Computed values

r²SCAN+rVV10 predicts that Cs3Ag3Ta2S8 (C2) has a band center ε_3p − E<sub>VBM</sub> of occupied S states of -2.37 eV.